Within SCAN+rVV10, Sr2CdZnO2S2 (space group P3m1) is found to have an E_f of -2.0 eV per atom.

CaSc3Ru2 (space group P4/mmm) was studied in r²SCAN, where its E_f equals -0.4 eV per atom.

Ca17PbO18 (space group P4/mmm, no. 123) was studied in HSE, where its E_f equals -2.9 eV per atom.

Within r²SCAN+rVV10, MgPbAt4 (space group C2/m, no. 12) is found to have an E_f of -0.7 eV per atom.